Simulation summary

InAlO3 (R32) was studied in SevenNet-l3i5 (machine-learned potential), where its volume of the conventional unit cell (hexagonal axes) equals 327.0 Å³ and its number of atoms in the cell equals 30.